Simulation summary

Within DFT-r2SCAN, Cu2MgZn9 (space group P6/mmm) is found to have a λ at the reflectance dip of 560 nm and a R_min at the reflectivity dip of 71 %.

Within DFT-r2SCAN, Ga4La2RhSn2 (space group I4/mmm) is found to have a λ at the reflectance dip of 540 nm and a R_min at the reflectivity dip of 52 %.

CuPt2Si2Y (space group P-3m1) was studied in DFT-r2SCAN, where its λ at the reflectance dip equals 430 nm and its R_min at the reflectivity dip equals 32 %.

Within DFT-r2SCAN, CuRu5Zr6 (space group Immm) is found to have a λ at the reflectance dip of 500 nm and a R_min at the reflectivity dip of 47 %.

Ir2TiZr (space group Cmcm) was studied in DFT-r2SCAN, where its λ at the reflectance dip equals 450 nm and its R_min at the reflectivity dip equals 51 %.

Within DFT-r2SCAN, Ca2Cu4Ge3Sn (space group P-4m2) is found to have a λ at the reflectance dip of 480 nm and a R_min at the reflectivity dip of 33 %.

Al5Au3Y2 (space group Ibam) was studied in DFT-r2SCAN, where its λ at the reflectance dip equals 500 nm and its R_min at the reflectivity dip equals 47 %.

Within DFT-r2SCAN, Ti2NiAl (space group I4/mmm) is found to have a λ at the reflectance dip of 600 nm and a R_min at the reflectivity dip of 48 %.

AgInSc (space group P-6m2) was studied in DFT-r2SCAN, where its λ at the reflectance dip equals 430 nm and its R_min at the reflectivity dip equals 39 %.

AgAu7 (space group Fm-3m) was studied in DFT-r2SCAN, where its λ at the reflectance dip equals 440 nm and its R_min at the reflectivity dip equals 38 %.

Within DFT-r2SCAN, GaO2Pd (space group R-3m) is found to have a λ at the reflectance dip of 400 nm and a R_min at the reflectivity dip of 7 %.

Nb6O13 (space group C2/m) was studied in DFT-r2SCAN, where its λ at the reflectance dip equals 480 nm and its R_min at the reflectivity dip equals 11 %.

Within DFT-r2SCAN, PtSn2 (space group Pnnm) is found to have a λ at the reflectance dip of 580 nm and a R_min at the reflectivity dip of 44 %.

Ca2LaS3 (space group Immm) was studied in DFT-r2SCAN, where its λ at the reflectance dip equals 740 nm and its R_min at the reflectivity dip equals 5 %.

Within DFT-r2SCAN, AuCaCu4 (space group F-43m) is found to have a λ at the reflectance dip of 500 nm and a R_min at the reflectivity dip of 51 %.

Within DFT-r2SCAN, CuHf3Ru2 (space group P4/mmm) is found to have a λ at the reflectance dip of 390 nm and a R_min at the reflectivity dip of 39 %.